Computed values

1. Au4Ga3Bi3 (P3m1), +1% biaxial strain in the (0001) plane, other dimensions held: DFT-LDA density of states within about 0.2 eV of the Fermi level 0.419 states/eV per atom
2. Zn2InP2 (I4/mmm): r2SCAN+SOC density of states within about 0.2 eV of the Fermi level 0.362 states/eV per atom
3. Ta3Ge5As (C2): r2SCAN meta-GGA density of states within about 0.2 eV of the Fermi level 0.302 states/eV per atom
4. Co2CdGe2 (P-3m1): HISS density of states within about 0.2 eV of the Fermi level 0.389 states/eV per atom
5. ScAg5As (P4/mmm): r2SCAN+SOC density of states within about 0.2 eV of the Fermi level 0.501 states/eV per atom
6. ZrNi2Si2 (I4/mmm), -1.5% isotropic strain within the (110) plane: DFT (PBEsol) density of states within about 0.2 eV of the Fermi level 0.571 states/eV per atom, energy relative to the unstrained cell 6.398 meV/atom, mean in-plane stress, positive in tension -5.200 GPa
7. V2TiZr2N5 (R3m), -1.5% uniaxial deformation along [0001]: DFT (PBEsol) density of states within about 0.2 eV of the Fermi level 0.508 states/eV per atom, energy relative to the unstrained cell 2.164 meV/atom, uniaxial stress, positive in tension -4.543 GPa
8. W2Ru7Co (P3m1): r2SCAN meta-GGA density of states within about 0.2 eV of the Fermi level 0.857 states/eV per atom, spin polarisation near the Fermi level -3.31 %, largest spin moment on one atom 1.505 μB
9. Ca4GeP (P4/mmm): DFT (PBEsol) density of states within about 0.2 eV of the Fermi level 0.434 states/eV per atom, shear modulus (Hill average) 25.88 GPa, Young's modulus (Hill average) 64.59 GPa, elastic constant C11 75.97 GPa, elastic constant C12 36.82 GPa, elastic constant C13 15.88 GPa
10. FePt2Zn (P4/mmm), -1.2% isotropic strain within the (001) plane: BLYP density of states within about 0.2 eV of the Fermi level 0.472 states/eV per atom, mean Fermi velocity 5.806 10⁵ m/s, spin polarisation near the Fermi level -38.74 %, largest spin moment on one atom 2.977 μB
11. Cr5Mn(110) surface (C2/m), 10.6 Å thick film: DFT-LDA density of states within about 0.2 eV of the Fermi level 1.092 states/eV per atom
12. Cu2CdPbS2Se2 (C2): DFT (PBEsol) density of states within about 0.2 eV of the Fermi level 0.261 states/eV per atom
13. Sn2MoSe2Te4 (P3m1): vdW-DF-C09 density of states within about 0.2 eV of the Fermi level 0.438 states/eV per atom
14. SmSeF (P4/nmm), in the unit cell of SmSF: r2SCAN meta-GGA density of states within about 0.2 eV of the Fermi level 0.813 states/eV per atom, spin polarisation near the Fermi level 88.89 %, largest spin moment on one atom 5.009 μB
15. ordered Ta0.5Nb0.5Pd3 (P-6m2), -2% isotropic strain within the (11-20) plane: r2SCAN meta-GGA density of states within about 0.2 eV of the Fermi level 0.516 states/eV per atom, energy relative to the unstrained cell 15.22 meV/atom, mean in-plane stress, positive in tension -7.987 GPa
16. Y2Ni2Al (Immm): mBEEF density of states within about 0.2 eV of the Fermi level 0.672 states/eV per atom
17. Mg2ScPd2 (C2/m): rev-vdW-DF2 density of states within about 0.2 eV of the Fermi level 0.537 states/eV per atom
18. Ti2Ag2C (R-3m): WC density of states within about 0.2 eV of the Fermi level 0.530 states/eV per atom
19. PdO2F (C222_1): MS-PBEl density of states within about 0.2 eV of the Fermi level 0.488 states/eV per atom
20. Hf2Ge(100) surface (I4/mcm), 13.1 Å thick film: HSE06 hybrid DFT density of states within about 0.2 eV of the Fermi level 0.417 states/eV per atom
21. NbWTe4, sheet: r2SCAN meta-GGA density of states within about 0.2 eV of the Fermi level 0.599 states/eV per atom
22. BaPtIn3 (P4/nmm), (100) surface, 4.8 Å film: HSE06 hybrid DFT (remark: doubtful) density of states within about 0.2 eV of the Fermi level 0.448 states/eV per atom
23. palladium silicide (P6_3/mmc), at 20 GPa: DFT-LDA density of states within about 0.2 eV of the Fermi level 0.403 states/eV per atom
24. GaP (P63/mmc), at 2 GPa: HSE12s density of states within about 0.2 eV of the Fermi level 0.261 states/eV per atom, mean Fermi velocity 7.572 10⁵ m/s
25. TiNiSi-type YPdAl(001) surface, 3.8 Å thick film: HSE03 density of states within about 0.2 eV of the Fermi level 0.681 states/eV per atom
26. Mg2PtCu (Fm-3m): HSE12s density of states within about 0.2 eV of the Fermi level 0.271 states/eV per atom, mean Fermi velocity 11.97 10⁵ m/s
27. UMn2Ge2 (I4/mmm), +1.2% isotropic strain within the (001) plane: HLE17 (remark: doubtful) density of states within about 0.2 eV of the Fermi level 0.895 states/eV per atom, spin polarisation near the Fermi level -43.22 %, largest spin moment on one atom 3.609 μB
28. AgInSn (C2/m), +2% uniaxial deformation along [001]: r2SCAN+SOC density of states within about 0.2 eV of the Fermi level 0.439 states/eV per atom
29. CoBi2O6 (P-31m), +1.6% uniaxial deformation along [0001]: LDA+U density of states within about 0.2 eV of the Fermi level 0.186 states/eV per atom, spin polarisation near the Fermi level -93.94 %, largest spin moment on one atom 2.668 μB
30. MoAlOCl4 (C2/m): rVV10 density of states within about 0.2 eV of the Fermi level 0.408 states/eV per atom, spin polarisation near the Fermi level -17.96 %
31. Au5Ga2Ge2(100) surface (C2/m), 10.7 Å thick film: DFT (PBEsol) density of states within about 0.2 eV of the Fermi level 0.382 states/eV per atom
32. Sc3YO (Pm-3m), at 0.5 GPa: HSE06 hybrid DFT density of states within about 0.2 eV of the Fermi level 1.356 states/eV per atom